{"compound": "chalcopyrite ZnSiAs2", "space_group": "I-42d", "system": "Nd on Zn's site, in the growth that favours it most", "method": "r2SCAN with HSE06 band edges", "formation energy in the +1 charge state with the Fermi level at the valence band maximum [eV]": 2.08, "formation energy in the 0 charge state with the Fermi level at the valence band maximum [eV]": 3.57, "formation energy in the -1 charge state with the Fermi level at the valence band maximum [eV]": 5.15, "formation energy in the -2 charge state with the Fermi level at the valence band maximum [eV]": 6.99, "formation energy in the -3 charge state with the Fermi level at the valence band maximum [eV]": 9.18}